First-principles data

pyrochlore-type scandium disilicate, applied [001]–[110] shear of +2.25%
functional: PBEsol
energy relative to the unstrained cell: 2.024 meV/atom
shear stress: 3.192 GPa

PbTi3O7(001)/NaYS2(0001) heterointerface
functional: r2SCAN+rVV10 with HSE06 band edges
valence offset (film less substrate): -0.975 eV
conduction offset (film less substrate): -0.870 eV

NaF(100) on a Na2HgO2(110) substrate
functional: r2SCAN+rVV10
work of separation: 0.69 J/m²
shortest distance across: 2.37 Å
interface dipole: -0.44 eV

triclinic NdTbGaAlO6 (space group P-1)
functional: HSE06
remark: 4f moments left out
net magnetic moment: 0.0 μB per atom